r2SCAN+SOC predicts that MnCaLiCl5 in C2/c has a magnetocrystalline anisotropy coefficient of 0.025 MJ/m³ and an anisotropy energy E_ani of 0.035 meV per magnetic atom.
r2SCAN+SOC predicts that Re2Cs3OCl10 in I4/mmm has a magnetocrystalline anisotropy coefficient of 4.67 MJ/m³ and an anisotropy energy E_ani of 6.9 meV per magnetic atom.
r2SCAN+SOC gives MnCd5Cl12 in C2/m a magnetocrystalline anisotropy coefficient of 0.00 MJ/m³, an anisotropy energy E_ani of 0.0001 meV per magnetic atom and a magnetic polarization J (spin only) of 0.13 T.
r2SCAN+SOC predicts that K2MnF5·H2O in P21/m has a magnetocrystalline anisotropy coefficient of 0.62 MJ/m³ and an anisotropy energy E_ani of 0.57 meV per magnetic atom.
r2SCAN+SOC gives IrFe5Ti6 in Immm a magnetocrystalline anisotropy coefficient of 0.42 MJ/m³, an anisotropy energy E_ani of 0.085 meV per magnetic atom and a magnetic polarization J (spin only) of 0.09 T.
r2SCAN+SOC predicts that Co2Fe7Hf3 in R-3m has a magnetocrystalline anisotropy coefficient of 1.55 MJ/m³, a magnetic hardness parameter κ of 1.16, a theoretical maximum energy product of 289 kJ/m³ and a magnetic polarization J (spin only) of 1.20 T.